Task: estimate the r2SCAN meta-GGA result for AgNbF6 (space group P-31c).
Answer: number of electrons in occupied 4d states per Ag atom 9.9, barycentre of the filled part of the Ag 4d band referenced to the valence band edge E_v -0.51 eV, number of electrons in occupied 4d states per Nb atom 2.2, barycentre of the filled part of the Nb 4d band referenced to the valence band edge E_v -5.77 eV, number of electrons in occupied 2p states per F atom 5.5 and barycentre of the filled part of the F 2p band referenced to the valence band edge E_v -4.28 eV

Task: estimate the r2SCAN+rVV10 result for Cl₂GeITl (space group Cm, monoclinic).
Answer: number of electrons in occupied 6s states per Tl atom 2.0, barycentre of the filled part of the Tl 6s band referenced to the valence band edge E_v -5.42 eV, number of electrons in occupied 6p states per Tl atom 0.7, number of electrons in occupied 4s states per Ge atom 1.9, barycentre of the filled part of the Ge 4s band referenced to the valence band edge E_v -7.10 eV and number of electrons in occupied 4p states per Ge atom 1.7

Task: estimate the r2SCAN meta-GGA result for Co₂La₂Te (space group P6₃/mmc, hexagonal).
Answer: number of electrons in occupied 5s states per Te atom 1.6, normalized first moment of the occupied Te 5s projected density of states about E_F -11.32 eV, number of electrons in occupied 5p states per Te atom 4.5 and normalized first moment of the occupied Te 5p projected density of states about E_F -2.96 eV

Q: What does r2SCAN+rVV10 give for La4BiAsTe2 (space group P2/m)?
A: The number of electrons in occupied 5d states per La atom is 2.1, the number of electrons in occupied 4f states per La atom is 0.2, the normalized first moment of the occupied La 4f projected density of states about E_F is -2.06 eV, the number of electrons in occupied 6s states per Bi atom is 1.5, the normalized first moment of the occupied Bi 6s projected density of states about E_F is -10.87 eV and the number of electrons in occupied 6p states per Bi atom is 3.6.

Task: estimate the r2SCAN meta-GGA result for MoNi₃Zn₂ (space group P4/mmm, tetragonal).
Answer: number of electrons in occupied 4d states per Mo atom 5.3, normalized first moment of the occupied Mo 4d projected density of states about E_F -3.00 eV, number of electrons in occupied 3d states per Ni atom 9.0, normalized first moment of the occupied Ni 3d projected density of states about E_F -2.02 eV, number of electrons in occupied 3d states per Zn atom 10 and normalized first moment of the occupied Zn 3d projected density of states about E_F -7.53 eV

Task: estimate the r2SCAN+rVV10 result for La₃NRhTe (space group P2₁/m, monoclinic).
Answer: number of electrons in occupied 5d states per La atom 1.8, normalized first moment of the occupied La 5d projected density of states about E_F -2.65 eV, number of electrons in occupied 4f states per La atom 0.2, normalized first moment of the occupied La 4f projected density of states about E_F -2.24 eV, number of electrons in occupied 4d states per Rh atom 8.4 and normalized first moment of the occupied Rh 4d projected density of states about E_F -2.42 eV

Task: estimate the r2SCAN meta-GGA result for IrTa (space group Pmma, orthorhombic).
Answer: number of electrons in occupied 5d states per Ta atom 3.9, normalized first moment of the occupied Ta 5d projected density of states about E_F -2.95 eV, number of electrons in occupied 5d states per Ir atom 7.9 and normalized first moment of the occupied Ir 5d projected density of states about E_F -3.45 eV

Task: estimate the r2SCAN+rVV10 result for As₃La₄Se (space group Pmmm, orthorhombic).
Answer: number of electrons in occupied 5d states per La atom 1.9, number of electrons in occupied 4f states per La atom 0.2, normalized first moment of the occupied La 4f projected density of states about E_F -2.16 eV, number of electrons in occupied 4s states per As atom 1.5, normalized first moment of the occupied As 4s projected density of states about E_F -10.34 eV and number of electrons in occupied 4p states per As atom 3.8

Q: What does r2SCAN meta-GGA give for InO₄Ru (space group P2₁/c, monoclinic)?
A: The number of electrons in occupied 2p states per O atom is 4.8 and the barycentre of the filled part of the O 2p band referenced to the valence band edge E_v is -3.20 eV.

Task: estimate the r2SCAN+rVV10 result for Cs₂Li₂NpS₄ (space group C2/m, monoclinic).
Answer: number of electrons in occupied 5p states per Cs atom 5.9, barycentre of the filled part of the Cs 5p band referenced to the valence band edge E_v -8.20 eV, number of electrons in occupied 6d states per Np atom 2.3, number of electrons in occupied 5f states per Np atom 3.9, barycentre of the filled part of the Np 5f band referenced to the valence band edge E_v -0.62 eV and number of electrons in occupied 3p states per S atom 4.9

Q: What does r2SCAN+rVV10 give for Rb2TeSe (space group Pnma)?
A: The number of electrons in occupied 4p states per Se atom is 4.9 and the barycentre of the filled part of the Se 4p band referenced to the valence band edge E_v is -1.73 eV.

Q: What does r2SCAN+rVV10 give for ThReI (space group R-3m)?
A: The number of electrons in occupied 6d states per Th atom is 2.7, the normalized first moment of the occupied Th 6d projected density of states about E_F is -2.92 eV, the number of electrons in occupied 5f states per Th atom is 0.5, the normalized first moment of the occupied Th 5f projected density of states about E_F is -2.24 eV, the number of electrons in occupied 5d states per Re atom is 5.9 and the normalized first moment of the occupied Re 5d projected density of states about E_F is -2.90 eV.

Q: What does r2SCAN meta-GGA give for BaF₄GeO (space group Pbcm, orthorhombic)?
A: The number of electrons in occupied 2p states per O atom is 5.1, the barycentre of the filled part of the O 2p band referenced to the valence band edge E_v is -1.92 eV, the number of electrons in occupied 2p states per F atom is 5.7 and the barycentre of the filled part of the F 2p band referenced to the valence band edge E_v is -3.26 eV.

Task: estimate the r2SCAN+rVV10 result for In₂NaPaSe₄ (space group P2/m, monoclinic).
Answer: number of electrons in occupied 4p states per Se atom 4.5 and barycentre of the filled part of the Se 4p band referenced to the valence band edge E_v -2.85 eV

Q: What does r2SCAN meta-GGA give for filled skutterudite Fe₄P₁₂U?
A: The number of electrons in occupied 6d states per U atom is 2.8, the barycentre of the filled part of the U 6d band referenced to the valence band edge E_v is -5.40 eV, the number of electrons in occupied 5f states per U atom is 3.1, the barycentre of the filled part of the U 5f band referenced to the valence band edge E_v is -0.86 eV, the number of electrons in occupied 3d states per Fe atom is 7.1 and the barycentre of the filled part of the Fe 3d band referenced to the valence band edge E_v is -1.81 eV.

Task: estimate the r2SCAN meta-GGA result for COSc₂ (space group C2/c, monoclinic).
Answer: number of electrons in occupied 3d states per Sc atom 1.6, normalized first moment of the occupied Sc 3d projected density of states about E_F -2.86 eV, number of electrons in occupied 2p states per C atom 3.5, normalized first moment of the occupied C 2p projected density of states about E_F -1.63 eV, number of electrons in occupied 2p states per O atom 5.0 and normalized first moment of the occupied O 2p projected density of states about E_F -5.06 eV

Q: What does r2SCAN+U give for F₅LiU (space group I4₁/a, tetragonal)?
A: The number of electrons in occupied 6d states per U atom is 1.1, the barycentre of the filled part of the U 6d band referenced to the valence band edge E_v is -5.70 eV, the number of electrons in occupied 5f states per U atom is 2.5, the barycentre of the filled part of the U 5f band referenced to the valence band edge E_v is -1.10 eV, the number of electrons in occupied 2p states per F atom is 5.5 and the barycentre of the filled part of the F 2p band referenced to the valence band edge E_v is -4.54 eV.

Task: estimate the r2SCAN meta-GGA result for Al₂Au₉Sr (space group I4₁/amd, tetragonal).
Answer: number of electrons in occupied 5d states per Au atom 9.7, normalized first moment of the occupied Au 5d projected density of states about E_F -4.80 eV, number of electrons in occupied 3p states per Al atom 2.6 and normalized first moment of the occupied Al 3p projected density of states about E_F -4.33 eV

Q: What does r2SCAN meta-GGA give for B₄Ca₂Ir₃Rh₃ (space group P2/m, monoclinic)?
A: The number of electrons in occupied 4d states per Rh atom is 8.3, the normalized first moment of the occupied Rh 4d projected density of states about E_F is -3.27 eV, the number of electrons in occupied 5d states per Ir atom is 8.0, the normalized first moment of the occupied Ir 5d projected density of states about E_F is -3.65 eV, the number of electrons in occupied 2p states per B atom is 2.5 and the normalized first moment of the occupied B 2p projected density of states about E_F is -4.84 eV.

Task: estimate the r2SCAN meta-GGA result for GaNbRhRu (space group I4̄m2, tetragonal).
Answer: number of electrons in occupied 4s states per Ga atom 1.1, normalized first moment of the occupied Ga 4s projected density of states about E_F -7.62 eV, number of electrons in occupied 4p states per Ga atom 2.3 and normalized first moment of the occupied Ga 4p projected density of states about E_F -3.89 eV

Task: estimate the r2SCAN meta-GGA result for HfMoTa₄ (space group C2/m, monoclinic).
Answer: number of electrons in occupied 5d states per Hf atom 3.1, normalized first moment of the occupied Hf 5d projected density of states about E_F -1.75 eV, number of electrons in occupied 5d states per Ta atom 4.0, normalized first moment of the occupied Ta 5d projected density of states about E_F -1.86 eV, number of electrons in occupied 4d states per Mo atom 5.4 and normalized first moment of the occupied Mo 4d projected density of states about E_F -2.01 eV

Task: estimate the r2SCAN meta-GGA result for PrCo2B2C (space group I4/mmm).
Answer: number of electrons in occupied 5d states per Pr atom 2.0, normalized first moment of the occupied Pr 5d projected density of states about E_F -3.29 eV, number of electrons in occupied 3d states per Co atom 7.8, normalized first moment of the occupied Co 3d projected density of states about E_F -1.95 eV, number of electrons in occupied 2p states per B atom 2.6 and normalized first moment of the occupied B 2p projected density of states about E_F -4.06 eV

Q: What does r2SCAN meta-GGA give for CoGe₂Tm₂ (space group C2/m, monoclinic)?
A: The number of electrons in occupied 5d states per Tm atom is 2.1, the normalized first moment of the occupied Tm 5d projected density of states about E_F is -2.61 eV, the number of electrons in occupied 3d states per Co atom is 7.9, the normalized first moment of the occupied Co 3d projected density of states about E_F is -1.59 eV, the number of electrons in occupied 4s states per Ge atom is 1.3 and the normalized first moment of the occupied Ge 4s projected density of states about E_F is -9.01 eV.

Q: What does r2SCAN+U give for BiMnO₆Te (space group P2₁/c, monoclinic)?
A: The number of electrons in occupied 6s states per Bi atom is 1.8, the barycentre of the filled part of the Bi 6s band referenced to the valence band edge E_v is -8.67 eV, the number of electrons in occupied 6p states per Bi atom is 1.2, the barycentre of the filled part of the Bi 6p band referenced to the valence band edge E_v is -4.73 eV, the number of electrons in occupied 3d states per Mn atom is 4.9 and the barycentre of the filled part of the Mn 3d band referenced to the valence band edge E_v is -3.66 eV.